DFT results

crystal  symmetry  system  method  electronic specific heat coefficient [mJ/(mol K²)]
TiAu2Cu  P4/mmm  (110) surface, 6.3 Å film  PBEsol+DMFT  15.876
VNi<sub>2</sub>AgS<sub>4</sub>  P-42m, tetragonal  +1% biaxial strain in the (001) plane  PBEsol+DMFT  64.376
Cu<sub>6</sub>NiPt<sub>5</sub>  Immm, orthorhombic  -  PBEsol+DMFT  35.59
MoAs<sub>2</sub>  C2/m, monoclinic  +3.6% biaxial strain in the (001) plane  PBEsol+DMFT  3.579
CoSc<sub>2</sub>As  Amm2, orthorhombic  -1.2% biaxial strain in the (010) plane  PBEsol+DMFT  10.476
Nb<sub>6</sub>GeSb  Pm-3, cubic  -  PBEsol+DMFT  31.240
YZrCo2  P4/mmm  -  PBEsol+DMFT  14.948
Al<sub>3</sub>RuFe<sub>2</sub>  P4/mmm, tetragonal  -  PBEsol+DMFT  43.428
FeReP  -  slab model of the (010) surface, about 8 Å thick  PBEsol+DMFT  18.366
Rh4CoAl5  P4/mmm  -  PBEsol+DMFT  7.67
Sc3RhPd2Ga3  P-62m  -  PBEsol+DMFT  17.586
Co<sub>2</sub>Sr<sub>2</sub>CP<sub>2</sub>  C2/m, monoclinic  -  PBEsol+DMFT  14.098
TaCoGa2  Cmcm  -  PBEsol+DMFT  4.744
RuRh4Ni  Pm  -  PBEsol+DMFT  31.716
W<sub>4</sub>VS<sub>9</sub>Te  R3m, rhombohedral  -  PBEsol+DMFT  11.94
CuNiRhHf  Pmmm, orthorhombic  -  PBEsol+DMFT  2.656
CoMgAs(0 1 0) surface  Pnma, orthorhombic  5.9 Å film  PBEsol+DMFT  10.641
InTi<sub>3</sub>  Pmmn, orthorhombic  -  PBEsol+DMFT  10.064
Pb3V2O7  I4/mmm  -  PBEsol+DMFT  20.38
Fe2Si  P-3m1  (11-20) surface, 3.9 Å film  PBEsol+DMFT  86.25
Au<sub>3</sub>Pd<sub>2</sub>La<sub>2</sub>  C2/m, monoclinic  -1.5% biaxial strain in the (010) plane  PBEsol+DMFT  7.028
HfTi2O  -  (100) film, about 9 Å thick (on the ordered crystal's own axes), with Ge for the outermost Ti  PBEsol+DMFT  7.040
Cu<sub>4</sub>PtCo<sub>3</sub>  P2/m, monoclinic  -0.8% biaxial strain in the (001) plane  PBEsol+DMFT  145.12
Co5Al4Pb  P4/mmm  -  PBEsol+DMFT  15.90
Co<sub>2</sub>CaSi<sub>2</sub>  I4/mmm, tetragonal  +1% uniaxial strain along [110]  PBEsol+DMFT  5.890
SrCu3O4  Cmmm  -1.5% uniaxial strain along [010]  PBEsol+DMFT  25.272
Ti<sub>3</sub>Te<sub>2</sub>  I4/mmm, tetragonal  -  PBEsol+DMFT  10.750
NiKF<sub>2</sub>Cl<sub>2</sub>  P4/mmm, tetragonal  on the lattice of KTiF2Cl2  PBEsol+DMFT  29.778
CrN  I4/m, tetragonal  -  PBEsol+DMFT  6.848
Al<sub>4</sub>NbLu  F-43m, cubic  -  PBEsol+DMFT  1.152
Co<sub>2</sub>N  P-31m, trigonal  -  PBEsol+DMFT  13.926
NiI<sub>3</sub>  R-3, rhombohedral  free-standing 2D crystal, 1 layer  PBEsol+DMFT  33.184